First-principles data

According to r2SCAN, Fr₂PdC₂ (space group P3̄m1) has a ⟨V_Bader⟩(Fr) of 44.2 Å3, a ⟨V_Bader⟩(Pd) of 30.6 Å3 and a ⟨V_Bader⟩(C) of 17.3 Å3.

At the r2SCAN level, AgSeF₆ (space group P312) shows a V_zz at the Ag nucleus of -2.81 ×10²¹ V/m², an asymmetry parameter of the electric field gradient at Ag of 0.00, a V_zz at the Se nucleus of 0.16 ×10²¹ V/m², an asymmetry parameter of the electric field gradient at Se of 0.00, a V_zz at the F nucleus of 20.7 ×10²¹ V/m² and an asymmetry parameter of the electric field gradient at F of 0.10.